First-principles data

According to DFT-HSE06, ScCuAlSn (Pmmm, orthorhombic) has a N(E) within ~0.2 eV of EF of 0.249 states/eV per atom, a mean Fermi velocity ⟨vF⟩ of 9.103 10⁵ m/s, a polycrystalline shear modulus in the Voigt-Reuss-Hill approximation of 56.54 GPa, an E_VRH of 139.5 GPa, a VRH Poisson's ratio of 0.234 and a speed of sound (longitudinal, polycrystalline) of 5.269 km/s.
According to DFT-r2SCAN, BaPtP (P-6m2, hexagonal) has a N(E) within ~0.2 eV of EF of 0.542 states/eV per atom, a mean Fermi velocity ⟨vF⟩ of 5.154 10⁵ m/s, a direction-averaged Drude plasma frequency of 4.599 eV, an unscreened plasma energy in the basal plane of 5.576 eV, an intraband plasma energy for polarisation parallel to the c axis of 1.129 eV and a ρ × λ (directional average) of 17.34 10⁻¹⁶ Ω m².
According to mBEEF, Y2PtCd (Fm-3m) has a N(E) within ~0.2 eV of EF of 0.532 states/eV per atom and a mean Fermi velocity ⟨vF⟩ of 5.310 10⁵ m/s.
According to DFT (LDA), ZrTiTa2N4 (Pmm2) (-1% biaxial strain in the (001) plane) has a N(E) within ~0.2 eV of EF of 0.357 states/eV per atom.
According to r²SCAN+rVV10, TiAgCu4 (F-43m) has a N(E) within ~0.2 eV of EF of 0.646 states/eV per atom.
According to DFT-PBEsol, In4NP2Sb (P3m1, trigonal) has a N(E) within ~0.2 eV of EF of 0.125 states/eV per atom.
According to SCAN, alpha′-Ag3In (Pm-3m) has a N(E) within ~0.2 eV of EF of 0.286 states/eV per atom and a mean Fermi velocity ⟨vF⟩ of 13.04 10⁵ m/s.
According to DFT-HSE06, Au2Cu (I4/mcm) (remark: doubtful) has a N(E) within ~0.2 eV of EF of 0.281 states/eV per atom.
At the vdW-DF-cx level, Heusler TiCo2Ge (biaxial ε∥ = +2%, (110) plane) shows a N(E) within ~0.2 eV of EF of 0.672 states/eV per atom, a mean Fermi velocity ⟨vF⟩ of 1.977 10⁵ m/s, a DOS spin polarization near EF of -10.38 % and a largest on-site spin moment of 0.872 μB.
At the WC level, Rh5Cu3 (Cmmm, orthorhombic) (constrained to the Pt5Cu3 lattice) shows a N(E) within ~0.2 eV of EF of 1.584 states/eV per atom.
According to DFT-PBEsol, Ni2Ag2Cu3Al3 (Cm, monoclinic) (pressurized to 6 GPa) has a N(E) within ~0.2 eV of EF of 0.376 states/eV per atom.
At the rMS-RPBEl level, ScInZr2B4 (Cmmm, orthorhombic) shows a N(E) within ~0.2 eV of EF of 0.618 states/eV per atom.
According to DFT-HSE06, hafnium monoboride (Cmcm, orthorhombic) has a N(E) within ~0.2 eV of EF of 0.308 states/eV per atom and a mean Fermi velocity ⟨vF⟩ of 6.908 10⁵ m/s.
At the vdW-DF2 level, Re2MoTe6 (C2/m, monoclinic) (constrained to the Ta2MoTe6 lattice) shows a N(E) within ~0.2 eV of EF of 1.031 states/eV per atom.
According to DFT-PBEsol, ordered YP0.8Sb0.2 (R-3m, rhombohedral) has a N(E) within ~0.2 eV of EF of 0.178 states/eV per atom, a polycrystalline shear modulus in the Voigt-Reuss-Hill approximation of 52.83 GPa, an E_VRH of 131.6 GPa, a second-order elastic constant C11 of 149.0 GPa, a second-order elastic constant C12 of 45.40 GPa and a second-order elastic constant C13 of 61.65 GPa.
According to rVV10, TaW2MoCo2 (Fmm2, orthorhombic) has a N(E) within ~0.2 eV of EF of 0.987 states/eV per atom.